First-principles data

| Compound | Symmetry | Functional | Result |
|---|---|---|---|
| Ba8RhP3Cl4 | R-3m, rhombohedral | r2SCAN+rVV10 | V_zz at the Rh nucleus 0.00 ×10²¹ V/m²; V_zz at the P nucleus 1.58 ×10²¹ V/m²; P-site field-gradient asymmetry parameter 0.05 |
| K2ZrH6 | Ama2 | DFT (r2SCAN) | V_zz at the K nucleus 3.40 ×10²¹ V/m²; K-site field-gradient asymmetry parameter 0.54; unsigned quadrupole coupling constant (QCC) of K 4.96 MHz; max. NQR freq. (K) 2.60 MHz; V_zz at the Zr nucleus 5.69 ×10²¹ V/m²; Zr-site field-gradient asymmetry parameter 0.62 |
| RaU(PO4)2 | C2/c, monoclinic | r2SCAN+U | V_zz at the Ra nucleus -20.0 ×10²¹ V/m²; Ra-site field-gradient asymmetry parameter 0.59; V_zz at the P nucleus -0.88 ×10²¹ V/m²; P-site field-gradient asymmetry parameter 0.50 |
| SrSnN2 | I-42d, tetragonal | DFT (r2SCAN) | V_zz at the N nucleus 3.92 ×10²¹ V/m²; N-site field-gradient asymmetry parameter 0.59; unsigned quadrupole coupling constant (QCC) of N 1.94 MHz; max. NQR freq. (N) 1.74 MHz |
| Tl4SeClF | P2_1/m, monoclinic | r2SCAN+rVV10 | V_zz at the F nucleus -1.74 ×10²¹ V/m²; F-site field-gradient asymmetry parameter 0.38 |
| ScMgZr2 | P4/mmm, tetragonal | DFT (r2SCAN) | V_zz at the Sc nucleus 0.24 ×10²¹ V/m²; Sc-site field-gradient asymmetry parameter 0.00; unsigned quadrupole coupling constant (QCC) of Sc 1.30 MHz; max. NQR freq. (Sc) 0.279 MHz; V_zz at the Mg nucleus -0.61 ×10²¹ V/m²; Mg-site field-gradient asymmetry parameter 0.00 |
| LiGaF4 | Cmmm, orthorhombic | DFT (r2SCAN) | V_zz at the Li nucleus 0.077 ×10²¹ V/m²; Li-site field-gradient asymmetry parameter 0.06; unsigned quadrupole coupling constant (QCC) of Li 0.075 MHz; max. NQR freq. (Li) 0.037 MHz; V_zz at the Ga nucleus -8.41 ×10²¹ V/m²; Ga-site field-gradient asymmetry parameter 0.62 |
| Y2FeSn4 | Amm2, orthorhombic | DFT (r2SCAN) | V_zz at the Fe nucleus -0.59 ×10²¹ V/m²; Fe-site field-gradient asymmetry parameter 0.64 |
| C10H22Cl4N2Pd | P2_1/c, monoclinic | r2SCAN+rVV10 | V_zz at the N nucleus -1.60 ×10²¹ V/m²; N-site field-gradient asymmetry parameter 0.89; unsigned quadrupole coupling constant (QCC) of N 0.793 MHz; max. NQR freq. (N) 0.770 MHz |
| SrFeGe | P4/nmm, tetragonal | r2SCAN+rVV10 | V_zz at the Sr nucleus 1.84 ×10²¹ V/m²; Sr-site field-gradient asymmetry parameter 0.02; unsigned quadrupole coupling constant (QCC) of Sr 13.6 MHz; max. NQR freq. (Sr) 2.26 MHz; V_zz at the Fe nucleus -0.55 ×10²¹ V/m²; Fe-site field-gradient asymmetry parameter 0.11 |
| Nb2PdPt6 | C2/m, monoclinic | DFT (r2SCAN) | V_zz at the Nb nucleus -1.93 ×10²¹ V/m²; Nb-site field-gradient asymmetry parameter 0.83; unsigned quadrupole coupling constant (QCC) of Nb 14.9 MHz; max. NQR freq. (Nb) 2.34 MHz; V_zz at the Pd nucleus -7.54 ×10²¹ V/m²; Pd-site field-gradient asymmetry parameter 0.36 |
| Cs2CaSnF6 | Fm-3m | DFT (r2SCAN) | V_zz at the Cs nucleus 0.00 ×10²¹ V/m²; V_zz at the Ca nucleus 0.00 ×10²¹ V/m²; V_zz at the Sn nucleus 0.00 ×10²¹ V/m²; V_zz at the F nucleus 2.84 ×10²¹ V/m²; F-site field-gradient asymmetry parameter 0.00 |
| HfNi4Al3 | R-3m, rhombohedral | DFT (r2SCAN) | V_zz at the Hf nucleus -6.66 ×10²¹ V/m²; Hf-site field-gradient asymmetry parameter 0.00; unsigned quadrupole coupling constant (QCC) of Hf 543 MHz; max. NQR freq. (Hf) 116 MHz |
| LaCe2RhPd2Pb3 | Amm2, orthorhombic | DFT (r2SCAN) | V_zz at the Pd nucleus 16.4 ×10²¹ V/m²; Pd-site field-gradient asymmetry parameter 0.03; unsigned quadrupole coupling constant (QCC) of Pd 262 MHz; max. NQR freq. (Pd) 78.4 MHz |
| C12H14CaN4O8 | C2/c, monoclinic | r2SCAN+rVV10 | V_zz at the Ca nucleus 0.88 ×10²¹ V/m²; Ca-site field-gradient asymmetry parameter 0.96; unsigned quadrupole coupling constant (QCC) of Ca 0.867 MHz; max. NQR freq. (Ca) 0.167 MHz |
| NaV5Te8 | Cm, monoclinic | r2SCAN+rVV10 | V_zz at the Na nucleus 0.32 ×10²¹ V/m²; Na-site field-gradient asymmetry parameter 0.61; unsigned quadrupole coupling constant (QCC) of Na 0.815 MHz; max. NQR freq. (Na) 0.432 MHz |
| CsTlMgBr4 | P2_1/m, monoclinic | r2SCAN+rVV10 | V_zz at the Mg nucleus -0.28 ×10²¹ V/m²; Mg-site field-gradient asymmetry parameter 0.64; unsigned quadrupole coupling constant (QCC) of Mg 1.36 MHz; max. NQR freq. (Mg) 0.382 MHz |
| SrGa2(P2O7)2 | P-1 | DFT (r2SCAN) | V_zz at the Sr nucleus 10.4 ×10²¹ V/m²; Sr-site field-gradient asymmetry parameter 0.85; unsigned quadrupole coupling constant (QCC) of Sr 76.7 MHz; max. NQR freq. (Sr) 12.0 MHz |
| Tl2Mg3Br8 | C2/m, monoclinic | r2SCAN+rVV10 | V_zz at the Tl nucleus -9.47 ×10²¹ V/m²; Tl-site field-gradient asymmetry parameter 0.01 |
| C8H11ClOPtS | P-1, triclinic | r2SCAN+rVV10 | V_zz at the O nucleus 14.9 ×10²¹ V/m²; O-site field-gradient asymmetry parameter 0.08; unsigned quadrupole coupling constant (QCC) of O 9.21 MHz; max. NQR freq. (O) 2.76 MHz; V_zz at the S nucleus -7.70 ×10²¹ V/m²; S-site field-gradient asymmetry parameter 0.56 |
| TiV2MoO6 | R3, rhombohedral | r2SCAN+U | V_zz at the Ti nucleus 0.46 ×10²¹ V/m²; Ti-site field-gradient asymmetry parameter 0.00; unsigned quadrupole coupling constant (QCC) of Ti 2.75 MHz; max. NQR freq. (Ti) 0.589 MHz; V_zz at the Mo nucleus -0.67 ×10²¹ V/m²; Mo-site field-gradient asymmetry parameter 0.00 |
| Ba2NdRuO6 | Fm-3m, cubic | DFT (r2SCAN) | V_zz at the Ba nucleus 0.163 ×10²¹ V/m²; Ba-site field-gradient asymmetry parameter 0.00; unsigned quadrupole coupling constant (QCC) of Ba 0.932 MHz; max. NQR freq. (Ba) 0.466 MHz; V_zz at the Ru nucleus 0.026 ×10²¹ V/m²; Ru-site field-gradient asymmetry parameter 0.00 |
| BaAgMnSe3 | P2_1/m, monoclinic | DFT (r2SCAN) | V_zz at the Mn nucleus 1.12 ×10²¹ V/m²; Mn-site field-gradient asymmetry parameter 0.42; unsigned quadrupole coupling constant (QCC) of Mn 8.97 MHz; max. NQR freq. (Mn) 2.61 MHz |
| Li3Ag3CuF8 | C2/m, monoclinic | r2SCAN+U | V_zz at the Cu nucleus 27.5 ×10²¹ V/m²; Cu-site field-gradient asymmetry parameter 0.10; unsigned quadrupole coupling constant (QCC) of Cu 146 MHz; max. NQR freq. (Cu) 73.2 MHz |
| CaRuIrP2 | I-4m2, tetragonal | DFT (r2SCAN) | V_zz at the Ca nucleus -1.15 ×10²¹ V/m²; Ca-site field-gradient asymmetry parameter 0.00; unsigned quadrupole coupling constant (QCC) of Ca 1.14 MHz; max. NQR freq. (Ca) 0.244 MHz; Ru-site field-gradient asymmetry parameter 0.00 |
| Na3SrEu2Sb3 | Amm2, orthorhombic | r2SCAN+rVV10 | V_zz at the Sr nucleus 4.82 ×10²¹ V/m²; Sr-site field-gradient asymmetry parameter 0.22; unsigned quadrupole coupling constant (QCC) of Sr 35.6 MHz; max. NQR freq. (Sr) 5.91 MHz; V_zz at the Eu nucleus 10.2 ×10²¹ V/m²; Eu-site field-gradient asymmetry parameter 0.05 |
| NiPt6Al2 | Fmmm, orthorhombic | DFT (r2SCAN) | V_zz at the Ni nucleus -3.31 ×10²¹ V/m²; Ni-site field-gradient asymmetry parameter 0.39; unsigned quadrupole coupling constant (QCC) of Ni 13.0 MHz; max. NQR freq. (Ni) 6.65 MHz; V_zz at the Al nucleus -1.04 ×10²¹ V/m²; Al-site field-gradient asymmetry parameter 0.41 |
| Ir3InB2 | Pmma | DFT (r2SCAN) | V_zz at the In nucleus -7.55 ×10²¹ V/m²; In-site field-gradient asymmetry parameter 0.14; unsigned quadrupole coupling constant (QCC) of In 141 MHz; max. NQR freq. (In) 23.5 MHz |
| La4BiSe3 | Pmmm, orthorhombic | r2SCAN+rVV10 | V_zz at the Bi nucleus -5.12 ×10²¹ V/m²; Bi-site field-gradient asymmetry parameter 0.00; unsigned quadrupole coupling constant (QCC) of Bi 52.3 MHz; max. NQR freq. (Bi) 8.71 MHz |
| Zr2VFe5B2 | P4/mbm, tetragonal | DFT (r2SCAN) | V_zz at the Zr nucleus 5.31 ×10²¹ V/m²; Zr-site field-gradient asymmetry parameter 0.97; unsigned quadrupole coupling constant (QCC) of Zr 22.6 MHz; max. NQR freq. (Zr) 6.01 MHz; V_zz at the V nucleus -1.19 ×10²¹ V/m²; V-site field-gradient asymmetry parameter 0.09 |
| ZnMn3O(PO4)3 | P2_1/m, monoclinic | r2SCAN+U | V_zz at the Zn nucleus 1.79 ×10²¹ V/m²; Zn-site field-gradient asymmetry parameter 0.18; unsigned quadrupole coupling constant (QCC) of Zn 5.28 MHz; max. NQR freq. (Zn) 1.58 MHz |
| Ba2(ClO2)4·7H2O | C2/c, monoclinic | r2SCAN+rVV10 | V_zz at the Ba nucleus -4.20 ×10²¹ V/m²; Ba-site field-gradient asymmetry parameter 0.59; unsigned quadrupole coupling constant (QCC) of Ba 24.0 MHz; max. NQR freq. (Ba) 12.7 MHz |